Computed values

compound  symmetry  theory  result
ZnSnO3 (zinc metastannate)  C2/m, monoclinic  SevenNet-l3i5 (machine-learned potential)  cell volume (Z = 4) 285.7 Å³
body-centered cubic palladium  -  PW91  unit cell volume 30.85 Å³; number of atoms in the cell 2
Ir2NiSi2  P3m1, trigonal  PET-OMat-S (machine-learned potential)  volume of the unit cell (Z = 2) 152.2 Å³
Mg4Pt3AuGa2  C2  WC  conventional cell volume (20 atoms) 356.4 Å³